Within r²SCAN, Cd2SrRb2S4 [C2/m] (ε_biax = -2% in the (001) plane) is found to have a longest Rb bond length in the first coordination shell of 4.181 Å and a relative change in the (001) interplanar spacing of 1.111 %.